Computed values

Ge2SiAs3 [C2/m] by hybrid DFT (HSE06) => calculated least direct gap 1.40 eV, calculated band gap with spin-orbit coupling 1.10 eV
SrCuTeF [P4/nmm] by hybrid DFT (HSE06) => calculated least direct gap 2.54 eV
Rb3LiCe2O6 [C2/m] by hybrid DFT (HSE06) => calculated least direct gap 4.35 eV, calculated band gap with spin-orbit coupling 4.19 eV, calculated least direct gap with spin-orbit coupling 4.24 eV
NiSc2SnO6 [R3] by hybrid DFT (HSE06) => calculated least direct gap 4.86 eV, calculated band gap with spin-orbit coupling 4.81 eV